Calculations on electrons in Ag2MgO4 (I41/a) with r2SCAN with spin–orbit coupling (remark: The undoped crystal's own electrons and holes change the coefficient by 10 μV/K or more up to 10¹⁸ per cm³ at 900 K, and the second set's often at heavier doping and lower temperature too. Those values hang on the gap, and on giving electrons and holes the same relaxation time. r2SCAN usually makes a gap too narrow) yield a (PF/τ)_max (300 K) of 5.8 ×10¹⁰ W/(m K² s), a (PF/τ)_max (600 K) of 18 ×10¹⁰ W/(m K² s) and a (PF/τ)_max (900 K) of 29 ×10¹⁰ W/(m K² s).
With r2SCAN with spin–orbit coupling, we obtain for holes in RhTaO4 (I41md) (remark: The undoped crystal's own electrons and holes change the coefficient by 10 μV/K or more up to 10¹⁸ per cm³ at 900 K, and the second set's often at heavier doping and lower temperature too. Those values hang on the gap, and on giving electrons and holes the same relaxation time. r2SCAN usually makes a gap too narrow. HSE06 gives these bands a gap of 2.72 eV) a (PF/τ)_max (300 K) of 9.7 ×10¹⁰ W/(m K² s), a (PF/τ)_max (600 K) of 21 ×10¹⁰ W/(m K² s) and a (PF/τ)_max (900 K) of 28 ×10¹⁰ W/(m K² s).
With HSE06 with spin–orbit coupling, we obtain for conduction electrons in orthorhombic CuAlTeS (I212121, #24) a (PF/τ)_max (300 K) of 2.0 ×10¹⁰ W/(m K² s), a (PF/τ)_max (600 K) of 5.6 ×10¹⁰ W/(m K² s) and a (PF/τ)_max (900 K) of 13 ×10¹⁰ W/(m K² s).
Calculations on conduction electrons in cubic Zn4SeS3 (P-43m, #215) with HSE06 with spin–orbit coupling yield a (PF/τ)_max (300 K) of 1.8 ×10¹⁰ W/(m K² s), a (PF/τ)_max (600 K) of 4.8 ×10¹⁰ W/(m K² s) and a (PF/τ)_max (900 K) of 8.6 ×10¹⁰ W/(m K² s).
Calculations on conduction electrons in orthorhombic Ag2HgGeSe2S2 (Fmm2, #42) with HSE06 with spin–orbit coupling yield a (PF/τ)_max (900 K, abs(S) ≥ 100 μV/K) of 6.7 ×10¹⁰ W/(m K² s).
With HSE06 with spin–orbit coupling, we obtain for holes in SrCaZr2O6 (Cmmm) a (PF/τ)_max (300 K) of 17 ×10¹⁰ W/(m K² s), a (PF/τ)_max (600 K) of 52 ×10¹⁰ W/(m K² s) and a (PF/τ)_max (900 K) of 74 ×10¹⁰ W/(m K² s).
Calculations on holes in the valence band of scheelite-type scandium vanadate with HSE06 with spin–orbit coupling yield a (PF/τ)_max (300 K) of 23 ×10¹⁰ W/(m K² s), a (PF/τ)_max (600 K) of 41 ×10¹⁰ W/(m K² s) and a (PF/τ)_max (900 K) of 47 ×10¹⁰ W/(m K² s).
Calculations on conduction electrons in trigonal GaGeAsSe (P3m1, #156) with r2SCAN with spin–orbit coupling (remark: The undoped crystal's own electrons and holes change the coefficient by 10 μV/K or more up to 10¹⁸ per cm³ at 900 K, and the second set's often at heavier doping and lower temperature too. Those values hang on the gap, and on giving electrons and holes the same relaxation time. r2SCAN usually makes a gap too narrow. HSE06 gives these bands a gap of 1.10 eV) yield a (PF/τ)_max (300 K) of 20 ×10¹⁰ W/(m K² s), a (PF/τ)_max (600 K) of 58 ×10¹⁰ W/(m K² s) and a (PF/τ)_max (900 K) of 98 ×10¹⁰ W/(m K² s).
With HSE06 with spin–orbit coupling, we obtain for conduction electrons in orthorhombic Ag3TaTe2Se2 (Cmm2, #35) a (PF/τ)_max (300 K) of 12 ×10¹⁰ W/(m K² s), a (PF/τ)_max (600 K) of 19 ×10¹⁰ W/(m K² s) and a (PF/τ)_max (900 K) of 21 ×10¹⁰ W/(m K² s).
Calculations on holes in the valence band of monoclinic BaTa2N4 (Cc, #9) with HSE06 with spin–orbit coupling yield a (PF/τ)_max (300 K) of 8.2 ×10¹⁰ W/(m K² s), a (PF/τ)_max (600 K) of 15 ×10¹⁰ W/(m K² s) and a (PF/τ)_max (900 K) of 19 ×10¹⁰ W/(m K² s).
Calculations on electrons in Ba(AsF6)2 (P1) with HSE06 with spin–orbit coupling yield a (PF/τ)_max (300 K) of 3.8 ×10¹⁰ W/(m K² s), a (PF/τ)_max (600 K) of 9.7 ×10¹⁰ W/(m K² s) and a (PF/τ)_max (900 K) of 15 ×10¹⁰ W/(m K² s).
Calculations on conduction electrons in hexagonal ZnWN2 (P63mc, #186) with HSE06 with spin–orbit coupling yield a (PF/τ)_max (300 K, abs(S) ≥ 100 μV/K) of 15 ×10¹⁰ W/(m K² s).
Calculations on holes in the valence band of tetragonal CaLa2Te4 (I-42d, #122) with r2SCAN with spin–orbit coupling yield a (PF/τ)_max (300 K) of 6.2 ×10¹⁰ W/(m K² s), a (PF/τ)_max (600 K) of 18 ×10¹⁰ W/(m K² s) and a (PF/τ)_max (900 K) of 27 ×10¹⁰ W/(m K² s).
Calculations on holes in the valence band of hexagonal ScCuSi (P-62m, #189) with HSE06 with spin–orbit coupling yield a (PF/τ)_max (900 K) of 0.13 ×10¹⁰ W/(m K² s).
With r2SCAN with spin–orbit coupling, we obtain for holes in BaAg2SiSe4 (I222) (remark: The undoped crystal's own electrons and holes change the coefficient by 10 μV/K or more up to 10¹⁸ per cm³ at 900 K, and the second set's often at heavier doping and lower temperature too. Those values hang on the gap, and on giving electrons and holes the same relaxation time. r2SCAN usually makes a gap too narrow. HSE06 gives these bands a gap of 1.23 eV) a (PF/τ)_max (300 K) of 2.6 ×10¹⁰ W/(m K² s), a (PF/τ)_max (600 K) of 7.0 ×10¹⁰ W/(m K² s) and a (PF/τ)_max (900 K) of 13 ×10¹⁰ W/(m K² s).
With r2SCAN with spin–orbit coupling, we obtain for holes in Ag2HgSnSeS3 (Cm) (remark: The undoped crystal's own electrons and holes change the coefficient by 10 μV/K or more up to 10¹⁸ per cm³ at 300 K, up to 10¹⁹ at 600 K and up to 10²⁰ at 900 K, and the second set's often at heavier doping and lower temperature too. Those values, of which some even have their sign reversed, hang on the gap, and on giving electrons and holes the same relaxation time. r2SCAN usually makes a gap too narrow. HSE06 gives these bands a gap of 0.83 eV) a (PF/τ)_max (300 K) of 16 ×10¹⁰ W/(m K² s), a (PF/τ)_max (600 K) of 43 ×10¹⁰ W/(m K² s) and a (PF/τ)_max (900 K) of 62 ×10¹⁰ W/(m K² s).